Simulation summary

At the r²SCAN level, Fe2Ni9As (iron nickel arsenide) (P4/mmm) (under 5 GPa pressure) shows a density of states within about 0.4 eV of the Fermi level of 0.657 states/eV per atom, a spin polarisation near the Fermi level of -51.29 % and a largest spin moment on one atom of 3.176 μB.
At the AM05 level, Ba5Sr2Ca5 intermetallic (C2/m) shows a density of states within about 0.4 eV of the Fermi level of 1.228 states/eV per atom.
At the BEEF-vdW level, Ba6NiAu (P-31c) shows a density of states within about 0.4 eV of the Fermi level of 0.989 states/eV per atom.
At the HSE06 level, a neutral C vacancy (next to 3 Hf and 3 Zr) in Hf2ZrC3 (C2/m) (24-atom cell) shows a density of states within about 0.4 eV of the Fermi level of 0.159 states/eV per atom.
According to PBEsol, TaW intermetallic (P-1) has a density of states within about 0.4 eV of the Fermi level of 0.694 states/eV per atom.
According to r2SCAN+rVV10, substitutional zinc on the aluminum site (Zn_{Al}) (next to 2 Al, 4 B and 8 Fe) in Fe4Al3B2 (iron aluminum boride) (P4/mmm) (1-in-12 replacement) has a density of states within about 0.4 eV of the Fermi level of 0.530 states/eV per atom.
According to OFR2, a neutral Ru vacancy in RuPdSi4 (R-3m) (24-atom cell) has a density of states within about 0.4 eV of the Fermi level of 0.361 states/eV per atom.
At the r²SCAN level, TaCo6Ge6 (tantalum cobalt germanide) (P6/mmm) shows a density of states within about 0.4 eV of the Fermi level of 0.586 states/eV per atom.